Calculated properties

Calculations on SrHfSe₃ (strontium hafnium selenide) (Pm-3m) with LDA yield a volume of the conventional unit cell (5 atoms) of 131.4 Å³. With GGA-PBEsol, we obtain for M-type LuTaO4 (C2/c) (remark: doubtful) a conventional cell volume of 280.9 Å³ and a number of atoms in the cell of 24. With r²SCAN, we obtain for Cu12OsO4(PO4)3 (P1) a volume of the conventional unit cell of 365.4 Å³ and a number of atoms in the cell of 32. Calculations on In₂TeS (Ima2) with r²SCAN yield a unit cell volume (16 atoms) of 478.0 Å³. Calculations on TmAu₃ (Pmmn) with AM05 yield a volume of the conventional unit cell (Z = 2) of 148.4 Å³. With PBE+U, we obtain for V₇PbO₁₂ (C2/m) a unit cell volume (40 atoms) of 442.4 Å³ and a volume per atom of 11.06 Å³. With r²SCAN, we obtain for BaAgAl3 (I4mm) a conventional cell volume (10 atoms) of 235.1 Å³. Calculations on Pb₃STe₂ (I4/mmm) with MACE-MPA-0 (machine-learned potential) yield a cell volume (12 atoms) of 393.5 Å³. Calculations on α-PbO2-type germanium(IV) oxide with SevenNet-l3i5 (machine-learned potential) yield a cell volume V of 114.1 Å³ and a number of atoms in the cell of 12. With GGA-PBE, we obtain for Au₂HfAl (Fm-3m) a unit-cell volume of 289.8 Å³ and a number of formula units Z of 4. Calculations on CsMgAlF6 (Imma) with r2SCAN+rVV10 yield a volume of the conventional unit cell (Z = 4) of 500.8 Å³. With r2SCAN+rVV10, we obtain for Cs₄Ni₂Te₅S (C2) a conventional cell volume (24 atoms) of 922.3 Å³. Calculations on CoPo₂ (P-3m1) with r2SCAN+rVV10 yield a volume of the unit cell (3 atoms) of 75.42 Å³. Calculations on Ti₄AlN₃ (P6₃/mmc) with GFN1-xTB (tight binding) yield a unit-cell volume (Z = 2) of 163.9 Å³ and a volume per atom of 10.24 Å³. With r²SCAN, we obtain for CaAg₂Zn₃ (P6/mmm) a unit-cell volume of 110.5 Å³ and a number of atoms in the cell of 6. Calculations on SnGe (R-3m) with GAM yield a volume of the conventional unit cell (hexagonal axes) of 388.6 Å³ and a number of formula units Z of 6. With PET-OMat-S (machine-learned potential), we obtain for TiNb₁₁ (P2/m) a unit cell volume of 218.4 Å³ and a number of formula units Z of 1. Calculations on MoS2 (C2/m) with r2SCAN+D4 yield a unit cell volume of 217.8 Å³ and a number of formula units Z of 4. With GGA-PBEsol, we obtain for Li2OsP2 (P4/mbm) a unit cell volume of 136.4 Å³ and a number of formula units Z of 2. With GGA-PBEsol, we obtain for GeSi8C (R3m) a unit cell volume (hexagonal axes) of 548.9 Å³ and a number of atoms in the cell of 30. With HSE, we obtain for Li₃Cu₂AlSi₂S₈ (P2₁) a volume of the unit cell (Z = 2) of 610.2 Å³. Calculations on RuAs4 (P21/c) with r²SCAN yield a volume of the conventional unit cell (Z = 2) of 188.7 Å³. With GGA-PBEsol, we obtain for CoPtSi (F-43m) a unit cell volume of 162.0 Å³ and a number of formula units Z of 4. Calculations on KRb₂Sn₂Cl₈ (P-1) with r²SCAN yield a unit-cell volume of 532.2 Å³ and a number of formula units Z of 1.